First-principles data

CuNi6Fe5 (Cmmm) / r2SCAN / mean net atomic charge of Fe from Bader analysis 0.37 e / mean net atomic charge of Ni from Bader analysis -0.29 e / mean net atomic charge of Cu from Bader analysis -0.11 e